r2SCAN+D4 run on orthorhombic SnS (space group Pnma) finished: mass density = 4.77 g/cm³, formation energy with respect to competing phases = 34 meV per atom; vs observed: density 5.2 g/cm³ (herzenbergite, from X-ray cell)
r2SCAN+rVV10 run on a-Se35Ge34Si31 (remark: a learned potential made the glass) finished: ρ = 4.071 g/cm³, Young's modulus = 50.574 GPa, mean number of nearest neighbours = 3.290, mean bond distance = 2.396 Å, energy of formation from the elements = -0.071 eV atom⁻¹
r2SCAN+rVV10 run on BaIn2Ge2As2 (space group R-3m) finished: mass density = 5.66 g/cm³, formation energy with respect to competing phases = 38 meV per atom, cohesive energy E_c = 3.65 eV atom⁻¹, electronic density of states at the Fermi level N(E_F) = 0.02 per eV per atom
r2SCAN run on Mg7Al22O40 (space group Cm) finished: mass density = 3.61 g/cm³, formation energy with respect to competing phases = 41 meV per atom, cohesive energy E_c = 6.19 eV atom⁻¹
r2SCAN run on SrIrAl4Si2 (space group P4/mmm) finished: mass density = 4.983 g/cm³, average nearest-neighbour interatomic distance = 2.575 Å, cell parameter a = 4.217 Å, lattice parameter c = 8.318 Å, average Sr-site bond length (16 nearest neighbors) = 3.352 Å
r2SCAN run on LiFeCo2 (space group P4/mmm) finished: mass density = 6.77 g/cm³, formation energy with respect to competing phases = 281 meV per atom, cohesive energy E_c = 3.75 eV atom⁻¹, electronic density of states at the Fermi level N(E_F) = 0.67 per eV per atom
r2SCAN run on Fe13Ga3 (space group Amm2) finished: mass density = 8.02 g/cm³, formation energy with respect to competing phases = 15 meV per atom, cohesive energy E_c = 4.40 eV atom⁻¹, electronic density of states at the Fermi level N(E_F) = 0.56 per eV per atom
r2SCAN run on La2ZnO4 (space group I4/mmm) finished: mass density = 6.60 g/cm³, cohesive energy E_c = 5.99 eV atom⁻¹
r2SCAN+rVV10 run on Ag2HgGeTe3S (space group P1) finished: mass density = 6.53 g/cm³, formation energy with respect to competing phases = 35 meV per atom, cohesive energy E_c = 2.84 eV atom⁻¹
r2SCAN run on Ni9Ge (space group R-3m) finished: mass density = 9.29 g/cm³, formation energy with respect to competing phases = 15 meV per atom, cohesive energy E_c = 4.66 eV atom⁻¹, electronic density of states at the Fermi level N(E_F) = 1.05 per eV per atom
r2SCAN run on Al2Ge (space group Pmma) finished: mass density = 3.64 g/cm³, formation energy with respect to competing phases = 152 meV per atom, cohesive energy E_c = 3.54 eV atom⁻¹, electronic density of states at the Fermi level N(E_F) = 0.35 per eV per atom
r2SCAN run on W2Ta3 (space group C2/m) finished: mass density = 17.76 g/cm³, average nearest-neighbour interatomic distance = 2.773 Å, cell parameter a = 13.36 Å, b lattice parameter = 4.544 Å, lattice parameter c = 2.837 Å, conventional-cell β = 98.64 deg